Task: estimate the DFT-r2SCAN result for intermetallic Ta<sub>2</sub>ZnAl (space group Amm2).
Answer: optical absorption per unit volume of a small spherical particle in water between 400 and 700 nm 12 μm²/μm³ and optical absorption per unit volume of a small spherical particle in water between 700 and 1350 nm 5.3 μm²/μm³